In2CH2 [No. 164] / HSE06 / volume of the conventional unit cell (Z = 1): 88.11 Å³